Crystal	Symmetry	Method	Remark	Result
Zr$_{3}$Pd$_{3}$ZnIn$_{2}$	#38	r2SCAN	metallic, and in good metals electrons carry most of the heat	K/G 2.33; longitudinal sound velocity v$_{L}$ 4.90 km s⁻¹; shear-wave speed c$_{s}$ 2.56 km s⁻¹; average sound velocity 2.87 km s⁻¹; characteristic Debye temperature Θ 321 K; minimum lattice thermal conductivity 0.79 W/(m·K)
AsSeS	#4	r²SCAN and r²SCAN+rVV10	-	electronic dielectric constant 6.71; ε$_{ion}$ 1.72; refractive index 2.59; linear birefringence 0.199; electronic zero-frequency reflectivity R(0) 0.196; electronic polarisability 12.5 Å³ per formula unit